First-principles data

Within hybrid DFT (HSE06), LaPdAl (C2/m) is found to have a mean atomic volume of 23.2 Å³/atom.
Within DFT (r2SCAN), La2Y2In (R-3m) (remark: metallic, and in good metals electrons carry most of the heat) is found to have a Pugh's ratio B/G of 1.73, a longitudinal sound velocity of 3.41 km/s, a transverse elastic wave velocity vt of 1.95 km/s, a vm of 2.17 km/s, a Debye temperature of 200 K and a lower limit of lattice thermal conductivity of 0.39 W m-1 K-1.
Within DFT (r2SCAN), α-VBiPbO5 is found to have a shear modulus G of 17.6 GPa, a Young's modulus E of 42.3 GPa, a Poisson ratio (ν) of 0.20, a ρ_calc of 7.03 g/cm3, a bulk modulus (K) of 12.6 GPa and a universal anisotropy of 11.
Positive charge carriers (holes) in Ca5Ge3O11 (P-1, no. 2) was studied in HSE06+SOC, where its S (900 K, doping 1e+18 cm⁻³) equals 793 μV K⁻¹, its S (900 K, doping 1e+19 cm⁻³) equals 594 μV K⁻¹, its S (900 K, doping 1e+20 cm⁻³) equals 396 μV K⁻¹ and its S (900 K, doping 1e+21 cm⁻³) equals 201 μV K⁻¹.
La2SbN (Pnma) was studied in r2SCAN+rVV10, where its Vzz(Sb) equals 8.57 ×10²¹ V/m², its (Vxx − Vyy)/Vzz at the Sb site equals 0.31, its magnitude of CQ(Sb) equals 112 MHz, its max. NQR freq. (Sb) equals 33.1 MHz, its Vzz(N) equals -1.87 ×10²¹ V/m² and its (Vxx − Vyy)/Vzz at the N site equals 0.83.
Fe4ZrGe2 (Pnnm, no. 58) was studied in DFT (r2SCAN), where its unscreened plasma frequency equals 3.11 eV, its rms Fermi velocity ⟨v_F²⟩^(1/2) equals 3.61 ×10⁵ m/s, its electrical resistivity times electron MFP equals 21.3 ×10⁻¹⁶ Ω m², its ωp,min equals 2.71 eV, its largest principal value of ωp equals 3.45 eV and its resistivity–mean free path product along the best axis equals 16.9 ×10⁻¹⁶ Ω m².
Within MS-B86bl, Mg4YSc3Ir2 (Amm2) (-1.5% biaxial strain in the (010) plane) is found to have a density of states N(E) averaged over approximately EF ± 0.2 eV of 0.570 states/eV per atom, a strain energy Es of 2.491 meV atom⁻¹ and a mean in-plane stress σ∥ (positive = tensile) of -1.188 GPa.
CaPtPb2O6 (Cmmm) (at 7.5 GPa) was studied in PET-OMat-S (machine-learned potential), where its lowest Γ-point phonon frequency excluding acoustic modes (imaginary reported as negative) equals 73.39 1/cm.
Within r2SCAN with HSE06 band edges, a barium interstitial in BaZn2P2O8 (P21/c, no. 14) (in the growth that favours it most) (remark: further charges may be stable) is found to have a defect formation energy of the +2 charge state for EF at the valence band edge of -4.81 eV.
Within DFT (r2SCAN), the (101) surface of BeB2N2 (Pnnm, no. 58) is found to have a specific surface energy of 0.18 J/m2.
Al8Ag4Ca (I4/mmm, no. 139) was studied in DFT (r2SCAN), where its reflectivity (450 nm) equals 72 %, its reflectivity (550 nm) equals 69 %, its reflectivity (633 nm) equals 68 % and its reflectivity (650 nm) equals 67 %.
Conduction electrons in AlZn2CuSe4 (I-42m, no. 121) was studied in HSE06+SOC, where its S (600 K, doping 1e+18 cm⁻³) equals -341 μV K⁻¹, its S (600 K, doping 1e+19 cm⁻³) equals -160 μV K⁻¹ and its S (600 K, doping 1e+20 cm⁻³) equals -48 μV K⁻¹.
Neutral tungsten on the zinc site in ZnIr3W2 (P4/mmm, no. 123) (24-atom cell) was studied in DFT-PBEsol, where its density of states N(E) averaged over approximately EF ± 0.4 eV equals 0.425 states/eV per atom.
Within r2SCAN shifted to the HSE06 gap+SOC, Ba3CaPa2O9 (P-3m1) is found to have a direct absorption onset at α = 1 μm⁻¹ of 5.53 eV, a computed onset–gap separation (E_onset − E_gap) of 0.59 eV, a direct absorption onset at α = 10 μm⁻¹ of 6.27 eV, a 589 nm absorption coefficient due to k-conserving transitions of 0.00 per μm and a η_max of an ideal 0.5 μm thick solar cell (direct transitions only) of 0.0 %.
Holes in skutterudite IrP3 (Im-3) was studied in r2SCAN+SOC (remark: The undoped crystal's own electrons and holes change the coefficient by 10 μV/K or more up to 10¹⁸ per cm³ at 600 K and up to 10¹⁹ at 900 K, and the second set's often at heavier doping and lower temperature too. Those values hang on the gap, and on giving electrons and holes the same relaxation time. r2SCAN usually makes a gap too narrow. HSE06 gives these bands a gap of 0.78 eV), where its S (600 K, doping 1e+18 cm⁻³) equals 222 μV K⁻¹, its S (600 K, doping 1e+19 cm⁻³) equals 167 μV K⁻¹ and its S (600 K, doping 1e+20 cm⁻³) equals 54 μV K⁻¹.
Within r2SCAN+rVV10, PtTe2F (C2/m) is found to have a ⟨q_Bader⟩(Pt) of -0.52 e, a ⟨q_Bader⟩(Te) of 0.63 e and a ⟨q_Bader⟩(F) of -0.74 e.
Au4Hf3Si2 (P-62m, no. 189) was studied in DFT (r2SCAN), where its interband ε2 at 0.5 eV equals 37, its interband ε2 at 0.75 eV equals 25, its interband ε2 at 1 eV equals 20, its interband ε2 at 1.25 eV equals 19, its interband ε2 at 1.5 eV equals 20 and its interband ε2 at 2 eV equals 18.
Mo2TiTe6 (C2/m) (on the lattice of Zr2TiTe6) was studied in rVV10, where its density of states N(E) averaged over approximately EF ± 0.2 eV equals 0.636 states/eV per atom.
Within DFT (r2SCAN), the (310) surface of OsTi5 (C2/m, no. 12) is found to have a WF of 4.38 eV.
Within hybrid DFT (HSE06), AgY2Cd (Fm-3m, no. 225) is found to have a computed VBM–CBM gap of 0.00 eV.
Within DFT (r2SCAN), the (20-23) surface of Ru2Zr (P63/mmc, no. 194) is found to have a specific surface energy of 2.63 J/m2.
Within r2SCAN-L, Sn3AlTa2 (Fmm2, no. 42) is found to have a mean atomic volume of 22.3 Å³/atom.
VCaF4 (I41md, no. 109) was studied in hybrid DFT (HSE06), where its size of the largest magnetic moment inside any vanadium atomic sphere equals 2.28 μ_B.
Within r2SCAN+rVV10, I4/mmm WSi2(101) on I41/amd Mo2N(100) is found to have a work of separation of 3.14 J/m2, a minimum interfacial distance of 2.38 Å and a contact potential difference Φ(WSi2) − Φ(Mo2N) of 1.12 eV.
A vacancy on the hydrogen sublattice in C10H14B2CdCl4N2O4 (P-1, no. 2) (site 2i at 0.47 0.52 0.9) was studied in r2SCAN+rVV10 with HSE06 band edges, where its number of unpaired electrons in the +1 charge state equals 0.00, its number of unpaired electrons in the 0 charge state equals 1 and its number of unpaired electrons in the -1 charge state equals 0.00.
ZrCo5P2 (Immm) was studied in r2SCAN+SOC, where its Zr orbital magnetic moment (spin quantization axis along c) equals -0.001 μ_B.
R-3m PdCoO2(01-12) on P63mc ZnO(10-10) was studied in r2SCAN+rVV10, where its minimum interfacial distance equals 1.96 Å and its interface dipole Δ equals -0.06 eV.
Ta on Zn's site in ZnTa2O6 (P42/mnm) (in the growth that favours it most) was studied in r2SCAN with HSE06 band edges, where its ΔHf (EF = E_VBM + Eg/2) equals -3.09 eV.
Sn4ZnAg3Sr2 (P-4m2, no. 115) was studied in DFT (r2SCAN), where its Sr-4d N(EF) per eV per Sr atom equals 0.28, its Ag-4d N(EF) per eV per Ag atom equals 0.072, its Zn-3d N(EF) per eV per Zn atom equals 0.011, its Sn-5s N(EF) per eV per Sn atom equals 0.053 and its Sn-5p N(EF) per eV per Sn atom equals 0.52.
Au2Cu9Pt (P4/mmm, no. 123) was studied in DFT (r2SCAN), where its DOS(EF) (with SOC) equals 0.22 per eV per atom.
cesium arsenide (P63cm, no. 185) was studied in DFT-PBEsol, where its computed VBM–CBM gap equals 0.00 eV.
Within DFT (r2SCAN), HfTiRuRh (P4mm) is found to have a magnitude of CQ(Ti) of 0.614 MHz, a max. NQR freq. (Ti) of 0.132 MHz, a Vzz(Ru) of 0.04 ×10²¹ V/m², a (Vxx − Vyy)/Vzz at the Ru site of 0.00, a magnitude of CQ(Ru) of 0.496 MHz and a max. NQR freq. (Ru) of 0.149 MHz.